Calculated properties

Calculations on LaYNi in P21/m with DFT (r2SCAN) yield a field gradient Vzz (La) of 3.31 ×10²¹ V/m², a field gradient's asymmetry (La) of 0.52, a quadrupole coupling size (La) of 16.5 MHz, a highest NQR line (La) of 3.43 MHz, a field gradient Vzz (Y) of 4.19 ×10²¹ V/m² and a field gradient's asymmetry (Y) of 0.93.
Calculations on Al on P's site in Ca3Al2P4 in C2/c (site 8f at 0.11 0.33 0.48, in the growth that favours it most) with r²SCAN with HSE06 band edges (remark: further charges may be stable) yield a formation energy with Fermi level at valence band top (charge +4) of 0.64 eV, a formation energy with Fermi level at valence band top (charge +3) of 0.82 eV, a formation energy with Fermi level at valence band top (charge +2) of 1.34 eV, a formation energy with Fermi level at valence band top (charge +1) of 1.75 eV, a formation energy with Fermi level at valence band top (charge 0) of 2.33 eV and a formation energy with Fermi level at valence band top (charge -1) of 3.31 eV.
With GW (G0W0 from r²SCAN), we obtain for orthorhombic Hf2O9P2 in Cmce a calculated least direct gap of 8.08 eV, a quasiparticle weight at valence top of 0.79, a quasiparticle weight at conduction bottom of 0.83, a calculated band gap with spin-orbit coupling of 7.84 eV and a calculated least direct gap with spin-orbit coupling of 8.04 eV.
With r²SCAN+U, we obtain for tetragonal NiCa2F6 in P4_2/mnm a site moments (Ni) of 1.77 μB.
With DFT (r2SCAN), we obtain for monoclinic CuPt4Mn in P2_1/m a nearest neighbours (Mn–Pt) of 2.66 Å, a nearest neighbours (Pt–Cu) of 2.66 Å and a nearest neighbours (Pt–Pt) of 2.73 Å.
With r²SCAN+rVV10, we obtain for Mg3In2S6 in R3 a highest phonon frequency of 429 cm-1, a highest longitudinal phonon frequency at gamma of 429 cm-1, a mean phonon frequency of 225 cm-1, a Debye temperature of the mean phonon frequency of 431 K, a widest phonon gap of 11 cm-1 and a zero point energy of 41.8 meV/atom.
Calculations on monoclinic ScSr2SbO6 in C2/m with DFT (r2SCAN) yield a strongest infrared line of 284 cm-1, a strongest infrared line's intensity of 1335 km/mol, a total infrared intensity of 9045 km/mol and a highest polar longitudinal frequency of 765 cm-1.
In experiments on unstrained Ti2O3 (R-3c), a = 5.16, c = 13.57 Å and the density is 4.486 g/cm³ (298 K). Calculations on corundum-type Ti2O3 (uniaxial strain ε = +1.5% along [1-100]) with DFT (r2SCAN) yield a lattice constant a of 5.156 Å, a lattice constant c of 13.72 Å, a density of 4.578 g/cm³, a mean distance to the nearest neighbour of 2.016 Å, a shortest distance from O to its first shell of neighbours of 2.013 Å and a longest distance from O to its first shell of neighbours of 2.076 Å.